First-principles data

[DFT (PBEsol)] AlB2-type chromium diboride: ΔH_f = -0.4 eV/atom [measured: formation enthalpy = -0.434 eV/atom (hexagonal)]